DFT results

With HSE06+D3, we obtain for (NH4)8MnO4(IO4)7 (P-4, no. 81) a volume of the unit cell of 884.0 Å³ and a number of atoms in the cell of 80.